DFT results

the scandium vanadium silicide Sc₂V₃Si₄ in Pnma was studied in DFT (r2SCAN), where its magnetic moment equals 0.00 μB/formula unit.
Within DFT (r2SCAN), the thallium silver zinc sulfide TlAgZn₂S₄ in I-42m is found to have a magnetic moment of 0.00 μB/formula unit.
the barium vanadium nitride BaV₂N₄ in P-31m was studied in DFT (r2SCAN), where its total magnetic moment per formula unit equals 0.00 μB.
Within r²SCAN+rVV10, (NO2)OsF6 in Cmmm is found to have a total spin moment per formula unit of 0.00 μB.
VRu3Si2 in P4/nmm was studied in DFT (r2SCAN), where its total spin moment equals 0.00 μB per formula unit.
the magnesium scandium aluminum oxide MgScAlO₄ in R3m was studied in hybrid DFT (HSE06), where its net magnetic moment equals 0.00 μB per formula unit.
Within DFT (r2SCAN), the calcium lead iodide Ca₂PbI₆ in P4₂/m is found to have a magnetic moment per formula unit of 0.00 μB.
Within DFT (r2SCAN), antiperovskite Co₃CuN is found to have a magnetic moment of 4.93 μB per formula unit.
the strontium nickel manganese oxide Sr₂NiMnO₆ in R-3m was studied in DFT (r2SCAN) (remark: the magnetic order is undecided), where its magnetic moment equals 3.0 μB/formula unit.
CdSn3As2 in P3m1 was studied in r²SCAN+rVV10, where its magnetic moment equals 0.00 μB/formula unit.
Within hybrid DFT (HSE06), ErH₃O₃ in P6₃/m (remark: not the ground state) is found to have a net magnetic moment of 3.00 μB per formula unit.
Within DFT (r2SCAN), Ta10Ni3Ge3 in Fmm2 is found to have a net magnetic moment of 0.00 μB per formula unit.
Within DFT-PBE, NaAlSbCl₇ in Cc is found to have a net magnetic moment of 0.00 μB per formula unit.
the Mn-Ag compound Mn₃Ag in Pm-3m was studied in DFT (r2SCAN), where its magnetic moment equals 0.00 μB/formula unit.
CsCl-type MnPd was studied in optB88-vdW (remark: not the ground state), where its magnetic moment per formula unit equals 4.40 μB.
Within DFT (r2SCAN), the V-Ru compound VRu in Pmma is found to have a magnetic moment per formula unit of 0.00 μB.
the ruthenium iron silicide RuFeSi in Cmcm was studied in rVV10+SOC, where its total magnetic moment per formula unit equals 1.86 μB.
Within DFT-PBE, SrMg(SO₄)₂ in C2/m is found to have a magnetic moment per formula unit of 0.00 μB.
Within DFT-PBE, TiNbO4 in F222 (remark: another spin order may be lower) is found to have a net magnetic moment of 0.60 μB/formula unit.
the ruthenium manganese oxide RuMnO₄ in Cmmm was studied in DFT-PBE (remark: doubtful), where its magnetic moment equals 1.55 μB per formula unit.
the Ca-Pd compound Ca₃Pd₂ in I4/mmm was studied in r²SCAN+rVV10, where its total magnetic moment per formula unit equals 0.00 μB.
the hafnium zirconium nitride Hf₃ZrN₄ in P6₃/mmc was studied in DFT (r2SCAN), where its magnetic moment equals 0.00 μB/formula unit.
ZrMn2C2 in P-3m1 was studied in DFT (r2SCAN), where its magnetic moment per formula unit equals 0.00 μB.
Within r²SCAN+rVV10, the iridium silicide IrSi₃ in P6₃mc is found to have a total magnetic moment of 0.00 μB per formula unit.